Computed values

formula  space group  theory  result
ScAuPtZn  F-43m, No. 216  MS1  heat of formation -0.80 eV/atom
CsAcPdO3  C2/m, No. 12  r2SCAN  calculated minimum direct band gap with spin-orbit coupling 1.07 eV
lanthanum calcium oxyborate  Cm, No. 8  r2SCAN  electron occupation of the 2p subshell per oxygen atom 5.1; occupied O 2p band centre relative to the VBM -2.32 eV
KLaSiSe4  P21, No. 4  r2SCAN+rVV10  energy above the ground-state hull 0.0 meV/atom; cohesive energy 4.47 eV/atom; theoretical density 4.31 g/cm^3